compound, symmetry, system, method, remark, result, experimental value
Fe2CoNiGe8, Immm, -, PBEsol+DMFT, -, electronic heat capacity coefficient γ 33.20 mJ/(mol K²), -
CoNiBa₂N₂, "Pmmm, orthorhombic", -, DFT (r2SCAN), -, energy above hull 85 meV/atom; cohesive energy 4.32 eV/atom; states at Fermi level 0.27 per eV per atom; unenhanced Sommerfeld coefficient 3.84 mJ/(mol K²); density 6.21 g/cm³, -
AlNi, "C2/m, monoclinic", -, DFT (r2SCAN), -, energy above hull 86 meV/atom; cohesive energy 4.71 eV/atom; states at Fermi level 0.36 per eV per atom; unenhanced Sommerfeld coefficient 1.70 mJ/(mol K²); density 5.96 g/cm³, AlNi (Pm-3m): density 5.9 g/cm³ (298 K)
VPd3, Pm-3m, -, PBEsol+DMFT, -, electronic heat capacity coefficient γ 73.76 mJ/(mol K²), -
Mo₂Ta₃, "R-3m, rhombohedral", -, PBEsol+DMFT, -, electronic heat capacity coefficient γ 9.040 mJ/(mol K²), -
CrFe4Pt, F-43m, -, DFT (r2SCAN), -, energy above hull 93 meV/atom; cohesive energy 4.71 eV/atom; states at Fermi level 0.51 per eV per atom; unenhanced Sommerfeld coefficient 7.20 mJ/(mol K²); density 10.12 g/cm³; formation energy with spin-orbit coupling -0.071 eV/atom, -
AuCu3-type Tl₃Tm, -, -, DFT (r2SCAN), 4f levels left out, energy above hull 0.0 meV/atom; states at Fermi level 0.47 per eV per atom; unenhanced Sommerfeld coefficient 4.40 mJ/(mol K²); density 12.54 g/cm³; formation energy with spin-orbit coupling -0.266 eV/atom, -
Al₃Rh, "Pm-3n, cubic", -, PBEsol+DMFT, -, electronic heat capacity coefficient γ 1.608 mJ/(mol K²), -
AlRuReSi₂, "I4mm, tetragonal", -, "r²SCAN, quasi-harmonic to first order, at constant pressure, with the electrons' part, if any", -, heat capacity at constant pressure at 300 K by r2SCAN 108.0 J/(mol K), -
hexagonal Co₃N, -, -, DFT (r2SCAN), -, energy above hull 174 meV/atom; cohesive energy 4.57 eV/atom; states at Fermi level 0.43 per eV per atom; unenhanced Sommerfeld coefficient 4.00 mJ/(mol K²); density 8.19 g/cm³, Co3N (hexagonal close-packed): density 7.92 g/cm³
CrCaF₄, "I4/mcm, tetragonal", -, r²SCAN+U, -, isochoric heat capacity (50 K) 20.4 J/(mol K); isochoric heat capacity (100 K) 61.8 J/(mol K); isochoric heat capacity (200 K) 109.8 J/(mol K); isochoric heat capacity (298 K) 128.4 J/(mol K); isochoric heat capacity (600 K) 143.4 J/(mol K); isochoric heat capacity (1000 K) 147.6 J/(mol K), -
amorphous Zr₆₂B₃₈, -, -, DFT (r2SCAN), a learned potential made the glass, vibrational entropy at 300 K 3.13 k_B per atom; zero-point energy 52.9 meV/atom, -
Hf₂SnSiO₈, "Cmmm, orthorhombic", -, PET-OMAD-S (machine-learned potential), -, lowest optical phonon at the zone centre (negative if imaginary) 74.67 cm⁻¹; mean linear thermal expansion coefficient at 300 K 3.899 10⁻⁶/K; mean Grüneisen parameter at 300 K 0.938; heat capacity at constant pressure at 300 K 221.4 J/(mol K); entropy at 298.15 K 210.0 J/(mol K), -
AgPd₄Sr₂Ge₃, "P-4m2, tetragonal", -, DFT (r2SCAN), -, energy above hull 24 meV/atom; cohesive energy 4.09 eV/atom; states at Fermi level 0.45 per eV per atom; unenhanced Sommerfeld coefficient 10.6 mJ/(mol K²); density 7.64 g/cm³, -
Au₂Ta, "I4/mmm, tetragonal", -, "r²SCAN, quasi-harmonic to first order, at constant pressure, with the electrons' part, if any", -, heat capacity at constant pressure at 300 K by r2SCAN 76.2 J/(mol K), -
"amorphous SiO₂-K₂O-Na₂O (20 mol% K₂O and 13.3 mol% Na₂O, balance SiO₂)", -, -, r²SCAN+rVV10, a learned potential made the glass, vibrational entropy at 300 K 2.42 k_B per atom; zero-point energy 82.1 meV/atom, -
AuPt, "R-3m, rhombohedral", -, DFT (r2SCAN), -, energy above hull 24 meV/atom; cohesive energy 4.53 eV/atom; states at Fermi level 0.47 per eV per atom; unenhanced Sommerfeld coefficient 2.22 mJ/(mol K²); density 19.96 g/cm³; formation energy with spin-orbit coupling 0.018 eV/atom, -
In₂AgCu, "Amm2, orthorhombic", -, DFT (r2SCAN), -, energy above hull 101 meV/atom; cohesive energy 2.86 eV/atom; states at Fermi level 0.30 per eV per atom; unenhanced Sommerfeld coefficient 2.84 mJ/(mol K²); density 8.63 g/cm³, -
SnIr₄Sc₃, "R-3m, rhombohedral", -, DFT (r2SCAN), -, vibrational entropy (50 K) 29.6 J/(mol K); vibrational entropy (100 K) 96.0 J/(mol K); vibrational entropy (200 K) 202.4 J/(mol K); vibrational entropy (298 K) 275.2 J/(mol K); vibrational entropy (600 K) 410.4 J/(mol K); vibrational entropy (1000 K) 511.2 J/(mol K), -
PtCoCa₂N, "P4/mmm, tetragonal", -, PBEsol+DMFT, -, electronic heat capacity coefficient γ 37.155 mJ/(mol K²), -
CrP2, -, "(100) film, about 7 Å thick, with Mo for the outermost Cr", PBEsol+DMFT, -, electronic heat capacity coefficient γ 2.871 mJ/(mol K²), -
Pd₆NiMo₂, "Fmmm, orthorhombic", -, DFT (r2SCAN), -, energy above hull 37 meV/atom; cohesive energy 4.55 eV/atom; states at Fermi level 0.83 per eV per atom; unenhanced Sommerfeld coefficient 17.55 mJ/(mol K²); density 11.3 g/cm³, -
"amorphous TiO₂-WO₃-SiO₂ (24 mol% WO₃ and 9 mol% SiO₂, balance TiO₂)", -, -, r²SCAN+rVV10, a learned potential made the glass, vibrational entropy at 300 K 2.19 k_B per atom; zero-point energy 77.5 meV/atom, -
La4Pt7, C222, -, DFT (r2SCAN), -, energy above hull 2 meV/atom; cohesive energy 6.23 eV/atom; states at Fermi level 0.53 per eV per atom; unenhanced Sommerfeld coefficient 13.8 mJ/(mol K²); density 12.88 g/cm³; formation energy with spin-orbit coupling -1.136 eV/atom, -